Simulation summary

wurtzite-stannite CdCu2SiS4 / r2SCAN + spin-orbit coupling / σ_a/τ (undoped, 900 K) 0.0013 ×10¹⁸ per Ω m s / relaxation-time-normalized electrical conductivity of the undoped crystal parallel to the b axis at 900 K 0.00071 ×10¹⁸ per Ω m s / σ_c/τ (undoped, 900 K) 0.00097 ×10¹⁸ per Ω m s
rock salt VN / r²SCAN / average linear thermal expansion coefficient at 300 K 4.8 10⁻⁶/K / average linear CTE (300–1000 K) 6.3 10⁻⁶/K / coefficient of thermal expansion at 300 K in the full quasiharmonic approximation 5.0 10⁻⁶/K / electronic thermal expansion coefficient α_el 0.1 10⁻⁶/K / average Gruneisen parameter at 300 K 1.02 / thermal pressure slope α_V·K_T at 300 K 3.7 MPa/K; vs observed: linear thermal expansion coefficient = 8.1 10⁻⁶/K (fcc)
AgZnAsO4 (I-4), electrons / r2SCAN + spin-orbit coupling / (S²σ/τ)_max at T = 300 K 2.5 ×10¹⁰ W/(m K² s) / (S²σ/τ)_max at T = 600 K 6.8 ×10¹⁰ W/(m K² s) / (S²σ/τ)_max at T = 900 K 12 ×10¹⁰ W/(m K² s)
Mn2VO4 (P1) / r2SCAN+U / onset of opposite-spin states below the top of the valence band 1.18 eV / energy of the other spin channel's band edge above the conduction band minimum 0.94 eV